First-principles data

trigonal MgZn5S5Se (P3m1) was studied in SevenNet-l3i5 (machine-learned potential) (remark: without LO-TO splitting), where its ω_max(Γ) equals 374 cm-1.
monoclinic SrPdSn (P21/c) was studied in r²SCAN, where its imaginary dielectric function ε_2 (interband only) at 3 eV equals 8.4 and its imaginary dielectric function ε_2 (interband only) at 5 eV equals 5.4.
Within r²SCAN, BaCaGa (I4mm) is found to have an electric field gradient (EFG) V_zz at calcium nuclei of 1.69 ×10²¹ V/m², a Ca NQCC (absolute value) of 1.67 MHz and a highest-frequency Ca NQR line of 0.358 MHz.
wadeite-type K2TiSi3O9 was studied in r²SCAN, where its minimum silicon–oxygen bond distance d_min equals 1.60 angstrom, its minimum titanium–oxygen bond distance d_min equals 1.95 angstrom and its minimum potassium–oxygen bond distance d_min equals 2.78 angstrom.